First-principles data

crystal	symmetry	system	method	remark	result
ZnCaSrP$_{2}$	Cmc2$_{1}$, No. 36	-	DFT-r2SCAN	-	hole mass (along a) 0.19 m_e; hole mass (along b) 1.2 m_e; hole mass (along c) 1.3 m_e
MgCaGe	Pnma, No. 62	hole transport	HSE06+SOC	-	Seebeck coefficient at 300 K (doping 1e+18 per cm³) 336 μV/K; Seebeck coefficient at 300 K (doping 1e+19 per cm³) 162 μV/K; Seebeck coefficient at 300 K (doping 1e+20 per cm³) 72 μV/K; Seebeck coefficient at 300 K (doping 1e+21 per cm³) 37 μV/K
Ba2ScAlSe5	Cmc21	at 600 K	r2SCAN+rVV10	-	lattice thermal conductivity 1.0 W/(m K); isotopically pure lattice thermal conductivity 1.0 W/(m K); lattice thermal conductivity in 100 nm grains 0.88 W/(m K); lattice thermal diffusivity 0.70 mm²/s; isochoric heat capacity 1.46 MJ/(m³ K); heat capacity weighted anharmonic linewidth percent of frequency 3.7
a-Si$_{0.9}$B$_{0.1}$O$_{1.95}$/GaN interface	-	-	DFT-r2SCAN	a learned potential made the glass	insulator density 2.23 g/cm³; insulator's optical permittivity 2.15
C$_{16}$H$_{12}$K$_{2}$O$_{6}$	P2$_{1}$/c, No. 14	substitutional chlorine on the oxygen site, on the 4e position, fractional coordinates 0.08, 0.66, 0.32	r2SCAN+rVV10 with HSE06 band edges	-	zero phonon line (hole capture at charge 0) 2.67 eV; relaxation energy (hole capture at charge 0) 0.46 eV; mean phonon energy (hole capture at charge 0) 121 meV; emission peak if radiative (hole capture at charge 0) 2.21 eV; emission width at 300 K (hole capture at charge 0) 0.56 eV
TiTa	P4/nmm, No. 129	(100) plane strained biaxially by +3%, remaining dimensions unchanged	SCAN	-	density of states within about 0.2 eV of the Fermi level 1.769 states/eV per atom; mean Fermi velocity 3.200 10⁵ m/s; energy relative to the unstrained cell 26.14 meV/atom; mean in-plane stress, positive in tension 8.266 GPa
Ag3TaSSe3	R3m	+2% biaxial strain in the (11-20) plane	DFT-r2SCAN	-	mean electron mass 0.50 m_e
AuLaO	P4/nmm, No. 129	interstitial hydrogen, Δμ at the growth limit of lowest defect ΔH$_{f}$	r2SCAN with HSE06 band edges	The perfect crystal gains by a distortion that a defect or a carrier set off in another calculation, so it is probably unstable at 0 K, and these numbers are for the undistorted form	formation energy with Fermi level in mid gap 0.74 eV
IrGa$_{2}$BiO$_{8}$	Cmmm, No. 65	-	DFT-HSE06	-	sizes of the largest moments within atomic spheres (Ir) 0.88 μB; sizes of the largest moments within atomic spheres (O) 0.17 μB
CuZrSiP	P4/nmm, No. 129	single bismuth impurity atom	DFT-r2SCAN	it replaces Si	heat of solution at saturation 2.18 eV; change of volume 13.3 Å³ per solute atom
PtCdSr$_{3}$O$_{6}$	C2/c, No. 15	same cell size and shape as Sr$_{3}$CuPtO$_{6}$	GW (G₀W₀@r2SCAN)	-	calculated smallest direct gap 4.037 eV
C$_{13}$H$_{13}$BrO$_{4}$S	P$\bar{1}$, No. 2	-	r2SCAN+rVV10	-	energy above hull 239 meV/atom; cohesive energy 4.82 eV/atom; density 1.75 g/cm³
FeLuB$_{2}$	Pnma, No. 62	-	DFT-r2SCAN	-	volume 11.1 Å³/atom
LaSi$_{2}$P$_{6}$	Cmc2$_{1}$, No. 36	missing silicon atom, 8b (0.17 0.18 0.19), allowed μ$_{i}$ giving the lowest defect E$_{form}$	r2SCAN with HSE06 band edges	-	formation energy with Fermi level at valence band top (charge +2) 1.54 eV; formation energy with Fermi level at valence band top (charge +1) 1.27 eV; formation energy with Fermi level at valence band top (charge -1) 3.12 eV; formation energy with Fermi level at valence band top (charge -2) 3.88 eV
wurtzite aluminum arsenide	P6$_{3}$mc, No. 186	aluminum self-interstitial	DD-RSH-CAM	further charges may be stable	transition level above valence band (+2/+1) 0.57 eV; transition level below conduction band (+2/+1) 1.97 eV; transition level above valence band (+1/0) 2.49 eV; transition level below conduction band (+1/0) 0.04 eV
VAgF$_{5}$	C2/c, No. 15	-	r2SCAN+U	-	electron density of states mass 20 m_e; effective density of conduction states at 300 K 2.2e+21 per cm³; distance to the next conduction band of its spin 0.24 eV; hole mass 5.4 m_e; hole density of states mass 10 m_e; effective density of valence states at 300 K 8.5e+20 per cm³
SrPF	Cmcm, No. 63	-	DFT-r2SCAN	-	unscreened plasma energy of free electrons 3.74 eV; least unscreened plasma energy over polarisations 0.13 eV; lowest plasmon 2.60 eV; width of clear window above plasmon 0.49 eV; sunlight absorbed by an opaque piece 61 %
polar orthorhombic hafnia	-	vacancy-assisted diffusion of substitutional fluorine on oxygen sites, 3+ charge state	DFT-HSE06	The guest and the vacancy have formal charges of one sign, so they may repel, and be kept together only by the definition; this method missed its lab check	migration barrier (along [0 0 1]) 0.57 eV
TbMn4Al8	I4/mmm	-	DFT-r2SCAN	-	volume 15.5 Å³/atom
MgRb$_{2}$O$_{2}$	Ibam, No. 72	-	DFT-HSE06	-	calculated band gap 4.11 eV
KAgMgCl4	P21/m	-	r2SCAN+rVV10	-	energy above hull 88 meV/atom; cohesive energy 3.34 eV/atom; density 2.91 g/cm³
C$_{6}$H$_{8}$FeN$_{4}$O$_{3}$	P$\bar{1}$, No. 2	-	r2SCAN+rVV10 shifted to the HSE06 gap	-	onset of direct absorption at 1 per μm 3.25 eV; calculated onset above band gap 0.08 eV; onset of direct absorption at 10 per μm 3.34 eV; direct absorption at 589 nm 0.00 per μm; efficiency of an ideal solar cell 0.5 μm thick by direct absorption 2.4 %
AgSr$_{3}$	P4/mmm, No. 123	-	DFT-r2SCAN	-	cohesive energy 2.17 eV/atom; density 3.66 g/cm³
Sn$_{6}$Au$_{3}$Sr$_{2}$	P$\bar{6}$2m, No. 189	-	DFT-r2SCAN	-	wavelength (dip in reflectance) 520 nm; reflectance (dip in reflectance) 55 %